First-principles data

ZrAl3C3 [P63/mmc]
functional: DFT (r2SCAN)
unit-cell volume: 163.4 Å³
number of formula units Z: 2
volume per atom: 11.67 Å³